{"formula": "half-Heusler LiCdAs", "sg": "F-43m", "xc": "r2SCAN", "bandgap temperature coefficient dE_g/dT at 300 K [meV/K]": -0.25, "zero-point renormalisation (ZPR) of E_g [meV]": -56, "vibrational correction to the energy gap at 300 K including zero-point motion [meV]": -103, "band gap shift ΔE_g at 300 K relative to 0 K [meV]": -47, "average electronic contribution to the dielectric constant": 11.60}
{"formula": "rhombohedral KPuBr₆", "sg": "R3̄, #148", "xc": "HSE06", "calculated E_gap [eV]": 1.50}
{"formula": "Sc4InGaN2", "sg": "P-6m2", "xc": "r2SCAN", "G [GPa]": 78.6, "elastic modulus [GPa]": 191, "negative ratio of transverse to axial strain": 0.22, "mass density [g/cc]": 4.96, "modulus of hydrostatic compression [GPa]": 113, "universal anisotropic index": 0.01}
{"formula": "tetragonal Sr₃Si₄", "sg": "P4₂/mnm, #136", "xc": "r2SCAN", "CBM effective mass [m_0]": 0.74}
{"formula": "Na2MgMoO4", "sg": "Pmn21", "case": "double counting: following, bands: pbesol, kelvin: 600", "xc": "PBEsol+DMFT at 600 K, paramagnetic", "E_g (DMFT, paramagnetic) [eV]": 1.4, "largest dynamically screened local magnetic moment along a single axis in the paramagnetic phase (DMFT) [Bohr magnetons]": 1.81, "largest instantaneous local magnetic moment along one axis from DMFT [Bohr magnetons]": 2.16}
{"formula": "triclinic SrCa₇Mn₅Ti₃O₂₂", "sg": "P1, #1", "xc": "r²SCAN+U", "main component V_zz of the EFG tensor at Sr [×10²¹ V/m²]": 10.2, "Sr-site field-gradient asymmetry parameter": 0.92, "magnitude of the Sr quadrupole coupling constant [MHz]": 75.2, "maximum strontium nuclear quadrupole resonance (NQR) frequency [MHz]": 11.6}
{"formula": "BaMn2Bi2", "sg": "I4/mmm", "case": "(001) surface, ending in half a plane of Ba over Bi", "xc": "r²SCAN+rVV10", "local moment on the manganese atoms nearest the surface [Bohr magnetons]": 4.24}
{"formula": "trigonal BiUTiO₆", "sg": "P3̄1c, #163", "xc": "r²SCAN+U", "local magnetic moment on U [Bohr magnetons]": 0.90}
{"formula": "orthorhombic NaZnAs", "sg": "Pnma, #62", "xc": "HSE06", "calculated E_gap [eV]": 1.05}
{"formula": "1L WSi₂N₄/Cr(100)", "xc": "r²SCAN+rVV10", "rigid work of separation [J/m2]": 1.262, "interlayer distance [Å]": 2.191, "contact work function [eV]": 4.119, "vacuum level with the sheet relative to that without it [eV]": -0.960}
{"formula": "cubic Ba₄Bi₃FeO₁₂", "sg": "Im3̄m, #229", "xc": "r²SCAN+U", "Fermi-level DOS including spin-orbit effects [per eV per atom]": 0.06}
{"formula": "monoclinic Y₆PtTe₃S₂", "sg": "C2/m, #12", "xc": "r²SCAN+rVV10", "main component V_zz of the EFG tensor at S [×10²¹ V/m²]": -0.18, "S-site field-gradient asymmetry parameter": 0.29, "magnitude of the S quadrupole coupling constant [MHz]": 0.295, "maximum sulfur nuclear quadrupole resonance (NQR) frequency [MHz]": 0.150}
{"formula": "tetragonal Be₂SnGeP₄", "sg": "I4̄, #82", "xc": "r2SCAN", "stiffness coefficient c16 [GPa]": 0.3}
{"formula": "GdVF6", "sg": "Fm-3m", "xc": "r²SCAN+U shifted to the HSE06 gap", "refractive index n (λ → ∞)": 1.43, "ε_∞": 2.05, "n at 589 nm": 1.44, "Abbe number (ν_d)": 61, "direct absorption onset at α = 1 μm⁻¹ [eV]": 3.77, "calculated absorption threshold measured from the band-gap energy [eV]": 0.20}
{"formula": "hexagonal La₃Pt₁₃B₂", "sg": "P6/mmm, #191", "xc": "r2SCAN", "plasma frequency [eV]": 3.03, "rms electron group velocity at E_F [×10⁵ m/s]": 2.80, "ρλ [×10⁻¹⁶ Ω m²]": 17.8, "ω_p,min [eV]": 2.58, "max. plasma freq. [eV]": 3.76, "figure of merit ρλ along the optimal transport axis [×10⁻¹⁶ Ω m²]": 10.7}
{"formula": "tetragonal CaLaMgZn", "sg": "P4mm, #99", "xc": "r2SCAN", "magnon energy bandwidth [meV]": 206}
{"formula": "tetragonal SrVP", "sg": "P4/nmm, #129", "xc": "r²SCAN+rVV10", "⟨V_Bader⟩(Sr) [Å³]": 30.7, "⟨V_Bader⟩(V) [Å³]": 11.9, "⟨V_Bader⟩(P) [Å³]": 28.6}
{"formula": "monoclinic ZnH₂Se₂O₈", "sg": "P2₁/c, #14", "xc": "r2SCAN", "r2SCAN E_g w/o SOC [eV]": 3.79}
{"formula": "rhombohedral MgHgTe₂", "sg": "R3m, #160", "xc": "HSE06", "calculated smallest valence-to-conduction band separation at the same k-point [eV]": 0.98}
{"formula": "tetragonal Co₅Rh₄Be₃", "sg": "P4/mmm, #123", "xc": "r2SCAN", "magnetic moment per atom [μB per atom]": 0.00}
{"formula": "orthorhombic YSc₂Ga₄", "sg": "Immm, #71", "xc": "r2SCAN", "G [GPa]": 56.2, "elastic modulus [GPa]": 137, "negative ratio of transverse to axial strain": 0.22, "mass density [g/cc]": 5.32, "modulus of hydrostatic compression [GPa]": 80.5, "universal anisotropic index": 0.31}
{"formula": "cubic CsPbCl₃(110)/orthorhombic GeSe(001) interface", "xc": "r²SCAN+rVV10", "separation work [J/m2]": 0.20, "d_min (film–substrate) [Å]": 3.20, "interface dipole [eV]": -0.12}
{"formula": "RbCrIO6", "sg": "C2", "xc": "r2SCAN", "absolute local spin moment on Cr including SOC [Bohr magnetons]": 1.62}
{"formula": "rhombohedral Mg₃V₂O₈ (magnesium orthovanadate)", "sg": "R3̄m, #166", "case": "lithium replacing magnesium, in the growth that favours it most", "xc": "r²SCAN with HSE06 band edges", "remark": "further charges may be stable", "energy of formation for net charge 0 with the electron chemical potential at the VBM [eV]": 2.50, "energy of formation for net charge -1 with the electron chemical potential at the VBM [eV]": 3.52}